First-principles data

We ran AM05 on NiRu in P4/mmm and found that its cell volume is 23.61 Å³ and its number of atoms in the cell is 2.

When YScInN3 in Cm is calculated with r²SCAN, the cell volume is 311.6 Å³ and the number of formula units Z is 4.

When K8Bi3Ta5O24 in R-3m is calculated with HSE, the cell volume (hexagonal axes, 120 atoms) is 1836 Å³.

We ran GGA-PBEsol on Cu3AuSn6 in R-3m and found that its cell volume (hexagonal axes, Z = 3) is 633.7 Å³.

We ran PET-OMAD-S (machine-learned potential) on Ti2MoWAg6Al6 in Fmmm and found that its cell volume is 1020 Å³ and its number of formula units Z is 4.

We ran PET-OMat-S (machine-learned potential) on Re4Fe2PtNi3 in P4mm and found that its cell volume is 130.8 Å³, its number of formula units Z is 1 and its volume per atom is 13.08 Å³.

When Ca5B3N6 in Im-3m is calculated with r2SCAN+rVV10, the cell volume is 392.6 Å³, the number of atoms in the cell is 28 and the volume per atom is 14.02 Å³.

We ran r²SCAN on LiPF6 in R-3 and found that its cell volume (hexagonal axes) is 251.6 Å³ and its number of atoms in the cell is 24.

When GaPS2Se2 in C2 is calculated with PET-OMAD-S+D3(BJ) (machine-learned potential) (remark: doubtful: it relaxed to a cell whose proportions differ from the given one's by over 8%), the cell volume is 261.3 Å³, the number of formula units Z is 2 and the volume per atom is 21.77 Å³.

When Mg2VO3 in C2/m is calculated with PET-OMat-S (machine-learned potential) (remark: doubtful), the cell volume is 121.2 Å³ and the number of atoms in the cell is 12.

We ran r2SCAN+U on MnSb2SiO6 in P-1 and found that its cell volume is 1306 Å³ and its number of formula units Z is 8.

When Ti3NbMo2Al4 in P1 is calculated with PET-OMAD-S (machine-learned potential), the cell volume (10 atoms) is 157.1 Å³.

When ZrCo3B2 in P6/mmm is calculated with GGA-PBE, the cell volume is 61.90 Å³ and the number of atoms in the cell is 6.

When HfZrCr4 in P-3m1 is calculated with MACE-MPA-0 (machine-learned potential), the cell volume is 182.3 Å³ and the number of atoms in the cell is 12.

When TaNb3Pt4Si4 in Pm is calculated with PET-OMat-S (machine-learned potential), the cell volume (12 atoms) is 184.5 Å³.

We ran r²SCAN on Hf2SbAs in P63/mmc and found that its cell volume (8 atoms) is 173.2 Å³ and its volume per atom is 21.65 Å³.

We ran r²SCAN on FeCoPd4 in P2_1/m and found that its cell volume is 168.4 Å³ and its number of formula units Z is 2.

When ZnCdGa4Se8 in C2 is calculated with r²SCAN, the cell volume is 703.7 Å³ and the number of atoms in the cell is 28.

We ran SevenNet-l3i5 (machine-learned potential) on Ga in Cmce and found that its cell volume is 162.9 Å³ and its number of atoms in the cell is 8.

When RhBeAl in Pnma is calculated with r²SCAN, the cell volume (Z = 4) is 142.7 Å³ and the volume per atom is 11.89 Å³.

We ran r2SCAN+rVV10 on ZnNiF6 in P4_2nm and found that its cell volume is 179.0 Å³ and its number of atoms in the cell is 16.

When delafossite InCuO2 in R-3m is calculated with GGA-PBE, the cell volume (hexagonal axes, Z = 3) is 171.3 Å³.

When indium(III) sulfide in P6_1 is calculated with PET-MAD-S 1.6 (machine-learned potential), the cell volume (Z = 6) is 790.0 Å³.

We ran PET-MAD-S 1.6 (machine-learned potential) on TaRuCu2 in I4/mmm and found that its cell volume is 108.9 Å³, its number of atoms in the cell is 8 and its volume per atom is 13.62 Å³.

When PdPt2NiGe2 in P3m1 is calculated with r²SCAN, the cell volume is 90.46 Å³, the number of atoms in the cell is 6 and the volume per atom is 15.08 Å³.

We ran GFN1-xTB (tight binding) on Ni3Si in Pm-3m and found that its cell volume (4 atoms) is 50.41 Å³.

We ran HSE on TaNbWMo in I4/mmm and found that its cell volume is 265.1 Å³ and its number of formula units Z is 4.

We ran r2SCAN+D4 on CdGeTe3 in R3m and found that its cell volume (hexagonal axes, 15 atoms) is 414.9 Å³.

We ran SOGGA on Ti3Fe3Ir3InGa2 in Imm2 and found that its cell volume is 321.9 Å³ and its number of formula units Z is 2.

We ran r²SCAN on Li8Nd7Ge10 in Cmmm and found that its cell volume (50 atoms) is 1022 Å³ and its volume per atom is 20.44 Å³.

We ran LDA on La4NAsSb2 in P2/m and found that its cell volume (8 atoms) is 220.1 Å³ and its volume per atom is 27.51 Å³.

When Ag2BiAsO6 in C2 is calculated with AM05, the cell volume is 278.7 Å³ and the number of formula units Z is 2.